DFT results

Calculations on a neutral Pd vacancy (site 2 of 7) in Pd13In3 (Amm2) (32-atom cell) with DFT-HSE06 yield a density of states within about 0.4 eV of the Fermi level of 0.460 states/eV per atom. Calculations on Eu2RuH6 (Fm-3m) with DFT-r2SCAN yield an energy above hull of 0.0 meV/atom, a cohesive energy of 3.42 eV/atom and a density of 6.55 g/cm³. With HSE06 + spin-orbit coupling, we obtain for holes in CaTaO2N (Pmc21) a highest power factor over relaxation time (300 K) of 25 ×10¹⁰ W/(m K² s), a highest power factor over relaxation time (600 K) of 40 ×10¹⁰ W/(m K² s) and a highest power factor over relaxation time (900 K) of 55 ×10¹⁰ W/(m K² s). Calculations on SrAl2GaGe (Imm2) with HISS yield a density of states within about 0.2 eV of the Fermi level of 0.225 states/eV per atom.